Calculated properties

Pr3OsO7 (Cmcm)
functional: r²SCAN
absolute local spin moment on Os with SOC included and 4f moments omitted: 1.29 μB

double perovskite LiSm2IrO6
functional: r²SCAN
absolute local spin moment on Ir with SOC included and 4f moments omitted: 0.71 μB

HoNi4Au (F-43m)
functional: r²SCAN
absolute local spin moment on Ni with SOC included and 4f moments omitted: 0.36 μB
total m_s (with SOC, excl. 4f): 1.19 μB per formula unit